Calculations on a silicon dopant on a phosphorus site in rhombohedral K4BeP2 in R-3m (at the defect's most favorable μ limit) with r2SCAN+rVV10 with HSE06 band edges yield a formation energy with Fermi level in mid gap of 0.97 eV.

Calculations on a palladium dopant on a molybdenum site in molybdenite (molybdenum disulfide) in P6_3/mmc (at the defect's most favorable μ limit) with r2SCAN+rVV10 with HSE06 band edges yield a formation energy with Fermi level in mid gap of 3.18 eV.